[PBEsol on HSE06 bands] ilmenite-type ZnGeO₃, holes in the valence band (remark: The mobility isn't shown to be converged with the carriers' mesh of wavevectors; At their thermal speed the carriers would travel less than 0.5 nm between collisions, so transport in bands, which the calculation assumes, doesn't hold): conductivity mass at 300 K (a) = 4.5 m_e, conductivity mass at 300 K (c) = 1.8 m_e